Calculated properties

We ran DFT (r2SCAN) on Au2Mg in I4/mmm and found that its unit cell volume is 105.5 Å³ and its number of formula units Z is 2.
When GaAgOSe in R3m is calculated with DFT-PBEsol, the unit cell volume (hexagonal axes, Z = 3) is 183.6 Å³.
When Pt2Ca3Si2 in Pbcm is calculated with DFT (r2SCAN), the unit cell volume (Z = 4) is 598.6 Å³ and the volume per atom is 21.38 Å³.
We ran r²SCAN+rVV10 on RhSbBr6 in C2 and found that its unit cell volume is 478.9 Å³, its number of formula units Z is 2 and its volume per atom is 29.93 Å³.
We ran DFT-PBEsol on CuFr2Br5 in P4/mmm and found that its unit cell volume is 288.6 Å³ and its number of atoms in the cell is 8.
We ran DFT-PBE on ZrLa2S5 in Pnma and found that its unit cell volume is 709.1 Å³ and its number of atoms in the cell is 32.
When MgSnO3 (magnesium metastannate) in I4/mcm is calculated with DFT (LDA), the unit cell volume is 235.4 Å³ and the number of atoms in the cell is 20.
We ran DFT (r2SCAN) on GaCuPt2 in Fmmm and found that its unit cell volume is 222.8 Å³ and its number of atoms in the cell is 16.
When InPd in Pnma is calculated with DFT-PBEsol, the unit cell volume is 142.2 Å³ and the number of formula units Z is 4.
We ran rev-vdW-DF2 on EuMnO3 (europium manganite) in Pnma and found that its unit cell volume is 222.0 Å³ and its number of atoms in the cell is 20.
When InY4N2S in P-6m2 is calculated with DFT (r2SCAN), the unit cell volume (8 atoms) is 156.6 Å³.
We ran hybrid DFT (HSE06) on MnAuO2 in C2/m (remark: not the ground state) and found that its unit cell volume is 101.7 Å³ and its number of atoms in the cell is 8.